First-principles data

With r2SCAN meta-GGA, we obtain for Ba$_3$Mg$_2$ [No. 164] an energy above hull of 79 meV/atom, a cohesive energy of 1.89 eV/atom, a states at Fermi level of 1.01 per eV per atom, an unenhanced Sommerfeld coefficient of 11.95 mJ/(mol K²) and a density of 3.09 g/cm³.

With r2SCAN+rVV10, we obtain for ThP$_2$S$_6$ [No. 84] a vibrational entropy (50 K) of 34.2 J/(mol K), a vibrational entropy (100 K) of 87.3 J/(mol K), a vibrational entropy (200 K) of 180.9 J/(mol K), a vibrational entropy (298 K) of 252.0 J/(mol K), a vibrational entropy (600 K) of 394.2 J/(mol K) and a vibrational entropy (1000 K) of 505.8 J/(mol K).

Calculations on RhIn$_2$ [No. 225] with PBEsol+DMFT yield an electronic heat capacity coefficient γ of 3.732 mJ/(mol K²).

With PBEsol+DMFT, we obtain for BaCaMo4O8 [Amm2] an electronic heat capacity coefficient γ of 17.57 mJ/(mol K²).

With r2SCAN meta-GGA, we obtain for amorphous Ni-P (18 at.% P, balance Ni) (remark: a learned potential made the glass) a vibrational entropy at 300 K of 3.49 k_B per atom and a zero-point energy of 39.7 meV/atom.

Calculations on Y$_2$RuPt$_3$Si$_4$ [No. 115] with r2SCAN meta-GGA yield an energy above hull of 0.0 meV/atom, a cohesive energy of 6.18 eV/atom, a states at Fermi level of 0.28 per eV per atom, an unenhanced Sommerfeld coefficient of 6.7 mJ/(mol K²), a density of 9.61 g/cm³ and a formation energy with spin-orbit coupling of -1.154 eV/atom.

With r2SCAN meta-GGA, we obtain for Y$_4$Mg$_3$Mn$_2$ [No. 10] an energy above hull of 63 meV/atom, a cohesive energy of 3.16 eV/atom, a states at Fermi level of 0.82 per eV per atom, an unenhanced Sommerfeld coefficient of 17.28 mJ/(mol K²) and a density of 3.86 g/cm³.

With PBEsol+DMFT, we obtain for Co$_2$Al$_3$Si [No. 224] an electronic heat capacity coefficient γ of 13.212 mJ/(mol K²).

Calculations on La$_{11}$Ni$_4$Zn$_9$ [No. 65] with r2SCAN meta-GGA yield an energy above hull of 0.0 meV/atom, a cohesive energy of 3.46 eV/atom, a states at Fermi level of 0.73 per eV per atom, an unenhanced Sommerfeld coefficient of 41.3 mJ/(mol K²) and a density of 6.78 g/cm³.

With r2SCAN+rVV10, we obtain for CdZn$_4$Te$_4$S [No. 44] a vibrational entropy (50 K) of 67 J/(mol K), a vibrational entropy (100 K) of 164 J/(mol K), a vibrational entropy (200 K) of 306 J/(mol K), a vibrational entropy (298 K) of 399 J/(mol K), a vibrational entropy (600 K) of 569 J/(mol K) and a vibrational entropy (1000 K) of 696 J/(mol K).

Calculations on Ti5C3O2 [C2/m] with r2SCAN, harmonic yield a ratio of the lowest phonon gap's upper edge to its lower (1 if there is no gap) by r2SCAN of 1.15, a zero-point energy by r2SCAN of 73.7 meV per atom and a vibrational entropy at 298 K by r2SCAN of 151 J/(mol K).

Calculations on La$_5$Pd$_5$Cu$_2$ [No. 12] with r2SCAN meta-GGA yield an energy above hull of 41 meV/atom, a cohesive energy of 4.67 eV/atom, a states at Fermi level of 0.61 per eV per atom, an unenhanced Sommerfeld coefficient of 17.4 mJ/(mol K²) and a density of 7.97 g/cm³.